Task: estimate the HSE06 result for NaGaI4 (I-4).
Answer: volume of the conventional unit cell (12 atoms) 601.8 Å³

Task: estimate the r2SCAN result for FePdP (Pnma).
Answer: volume of the conventional unit cell 151.1 Å³ and number of atoms in the cell 12

Q: What does HSEsol give for Hg3CdTe4 (P-43m)?
A: The volume of the conventional unit cell is 271.8 Å³ and the number of formula units Z is 1.

Q: What does PBEsol give for Rb6BaBi4Hf4O18 (P2/m)?
A: The volume of the conventional unit cell is 604.6 Å³, the number of atoms in the cell is 33 and the volume per atom is 18.32 Å³.

Task: estimate the PBE+D3(BJ) result for HfZrS2Se2 (P3m1).
Answer: volume of the conventional unit cell (6 atoms) 137.8 Å³

Q: What does r2SCAN give for BaMgPdGa2 (Imm2)?
A: The volume of the conventional unit cell (10 atoms) is 228.6 Å³.

Q: What does PBEsol give for wurtzite gallium(III) phosphide (P6_3mc)?
A: The volume of the conventional unit cell is 80.18 Å³ and the number of formula units Z is 2.

Q: What does PET-OMat-S (machine-learned potential) give for CeIrAl4Sn2 (P4/mmm)?
A: The volume of the conventional unit cell is 171.9 Å³ and the number of atoms in the cell is 8.